Simulation summary

HSE06 predicts that nitrogen at the selenium position (N_Se) in CdZnSe₂ in P4̄m2 (remark: further charges may be stable) has a trap level Et − Ev (0/1-) of 0.14 eV and a trap depth Ec − Et (0/1-) of 1.70 eV.
HSE06 gives hafnium at the indium position (Hf_In) in ZnInGaO₄ in R3m (remark: further charges may be stable) a trap level Et − Ev (1+/0) of 3.00 eV and a trap depth Ec − Et (1+/0) of 0.03 eV.
HSE06 gives an oxygen vacancy defect (v_O) in stibiocolumbite (NbSbO₄) (at (0.08, 0.7, 0.44), Wyckoff 4a) (remark: further charges may be stable) a trap level Et − Ev (2+/1+) of 3.00 eV, a trap depth Ec − Et (2+/1+) of 0.73 eV, a trap level Et − Ev (1+/0) of 3.00 eV and a trap depth Ec − Et (1+/0) of 0.72 eV.
r2SCAN with HSE06 band edges predicts that Bi vacancy in Bi2WO6 in Pca21 (site 4a at 0.02 0.08 0) has a trap level Et − Ev (2+/1+) of 0.87 eV, a trap depth Ec − Et (2+/1+) of 2.48 eV, a trap level Et − Ev (1+/3-) of 1.26 eV and a trap depth Ec − Et (1+/3-) of 2.10 eV.
HSE06 predicts that aluminum at the titanium position (Al_Ti) in Hf₂TiS₆ in C2/m (remark: further charges may be stable) has a trap level Et − Ev (1+/1-) of 0.02 eV and a trap depth Ec − Et (1+/1-) of 1.29 eV.
r2SCAN with HSE06 band edges gives hydrogen at an interstitial site (Hᵢ) in Mg₂HfO₄ in C2/m a trap level Et − Ev (1+/1-) of 3.82 eV and a trap depth Ec − Et (1+/1-) of 1.66 eV.
r2SCAN+rVV10 with HSE06 band edges gives a hydrogen vacancy defect (v_H) in C₁₈H₆F₆N₂O₄ in P2₁/c (4e (0.23, 0.73, 0.07)) (remark: further charges may be stable) a trap level Et − Ev (0/1-) of 3.32 eV and a trap depth Ec − Et (0/1-) of 0.08 eV.
r2SCAN with HSE06 band edges gives interstitial calcium (Caᵢ) in tetragonal CaWO₄ (remark: further charges may be stable) a trap level Et − Ev (2+/1+) of 3.86 eV, a trap depth Ec − Et (2+/1+) of 1.82 eV and a trap level Et − Ev (1+/0) of 4.55 eV.
HSE06 predicts that interstitial tellurium (Teᵢ) in Zn₄TeSe₃ in P4̄3m has a trap level Et − Ev (2+/1+) of 0.40 eV, a trap depth Ec − Et (2+/1+) of 1.73 eV, a trap level Et − Ev (1+/0) of 0.46 eV and a trap depth Ec − Et (1+/0) of 1.66 eV.
HSE06 predicts that a cadmium vacancy defect (v_Cd) in Cd₂Si₂AsP₃ in C2 has a trap level Et − Ev (1-/2-) of 0.54 eV and a trap depth Ec − Et (1-/2-) of 1.38 eV.
HSE06 gives O vacancy in SrCuSbOSe2 in P21/m (remark: further charges may be stable) a trap level Et − Ev (2+/0) of 0.36 eV and a trap depth Ec − Et (2+/0) of 1.51 eV.
HSE06 gives antisite gallium on the phosphorus sublattice (Ga_P) in 2H-GaP a trap level Et − Ev (1+/0) of 0.32 eV, a trap depth Ec − Et (1+/0) of 1.85 eV, a trap level Et − Ev (0/1-) of 0.75 eV, a trap depth Ec − Et (0/1-) of 1.42 eV, a trap level Et − Ev (1-/2-) of 1.23 eV and a trap depth Ec − Et (1-/2-) of 0.94 eV.
HSE06 predicts that Sb vacancy in cubic K3Sb in Fm-3m has a trap level Et − Ev (2+/1+) of 0.66 eV, a trap depth Ec − Et (2+/1+) of 0.81 eV, a trap level Et − Ev (1+/0) of 1.46 eV and a trap depth Ec − Et (1+/0) of 0.01 eV.
HSE06 gives hydrogen at an interstitial site (Hᵢ) in RhF₃ in R3̄c a trap level Et − Ev (1+/0) of 2.36 eV and a trap depth Ec − Et (1+/0) of 0.79 eV.
r2SCAN with HSE06 band edges predicts that nickel at the vanadium position (Ni_V) in LaV₂O₆(IO₃) in Pbcm (Wyckoff 4c, x = 0.47, y = 0.25, z = 0) has a trap level Et − Ev (3+/2+) of 0.07 eV, a trap depth Ec − Et (3+/2+) of 3.88 eV, a trap level Et − Ev (2+/1+) of 0.84 eV, a trap depth Ec − Et (2+/1+) of 3.11 eV, a trap level Et − Ev (1+/0) of 1.52 eV and a trap depth Ec − Et (1+/0) of 2.43 eV.
DD-RSH-CAM predicts that an oxygen vacancy defect (v_O) in CsNO₂ in P3₁21 has a trap level Et − Ev (2+/1+) of 0.22 eV, a trap depth Ec − Et (2+/1+) of 7.48 eV, a trap level Et − Ev (1+/0) of 3.59 eV and a trap depth Ec − Et (1+/0) of 4.11 eV.
DD-RSH-CAM gives fluorine at the nitrogen position (F_N) in anosovite-type Ta₃N₅ (8f site, fractional coordinates 0, 0.05, 0.12) (remark: further charges may be stable) a trap level Et − Ev (2+/1+) of 2.34 eV, a trap depth Ec − Et (2+/1+) of 0.01 eV, a trap level Et − Ev (1+/0) of 2.35 eV and a trap depth Ec − Et (1+/0) of 0.00 eV.
HSE06 predicts that nitrogen at the oxygen position (N_O) in 9R-BaSiO₃ (9e (0.5, 0, 0)) has a trap level Et − Ev (1+/0) of 0.94 eV, a trap depth Ec − Et (1+/0) of 4.37 eV, a trap level Et − Ev (0/1-) of 1.65 eV and a trap depth Ec − Et (0/1-) of 3.66 eV.
HSE06 predicts that S on F's site in KAsF6 in R-3m (remark: further charges may be stable) has a trap level Et − Ev (3+/2+) of 1.93 eV, a trap depth Ec − Et (3+/2+) of 6.03 eV, a trap level Et − Ev (2+/1+) of 2.04 eV, a trap depth Ec − Et (2+/1+) of 5.92 eV, a trap level Et − Ev (1+/0) of 3.38 eV and a trap depth Ec − Et (1+/0) of 4.58 eV.
HSE06 gives N on O's site in Pb3ZrTi2O9 in Cm (site 4b at 0.2 0.25 -0.03) a trap level Et − Ev (3+/2+) of 0.29 eV, a trap depth Ec − Et (3+/2+) of 3.09 eV, a trap level Et − Ev (2+/1-) of 0.98 eV and a trap depth Ec − Et (2+/1-) of 2.40 eV.
r2SCAN with HSE06 band edges predicts that hydrogen at an interstitial site (Hᵢ) in zinc-blende BeS has a trap level Et − Ev (1+/1-) of 2.42 eV and a trap depth Ec − Et (1+/1-) of 1.67 eV.
HSE06 gives interstitial oxygen (Oᵢ) in Mg₃ZnO₄ in P4̄3m a trap level Et − Ev (1+/0) of 0.37 eV, a trap depth Ec − Et (1+/0) of 4.08 eV, a trap level Et − Ev (0/2-) of 3.88 eV and a trap depth Ec − Et (0/2-) of 0.58 eV.
r2SCAN+rVV10 with HSE06 band edges predicts that a selenium vacancy defect (v_Se) in PdGeSeS₂ in C2/m (remark: further charges may be stable) has a trap level Et − Ev (0/1-) of 1.58 eV, a trap depth Ec − Et (0/1-) of 0.46 eV, a trap level Et − Ev (1-/2-) of 1.80 eV and a trap depth Ec − Et (1-/2-) of 0.25 eV.
r2SCAN with HSE06 band edges gives aluminum at the tin position (Al_Sn) in stannite-type Cu₂CdSnSe₄ a trap level Et − Ev (0/1-) of 0.04 eV and a trap depth Ec − Et (0/1-) of 0.57 eV.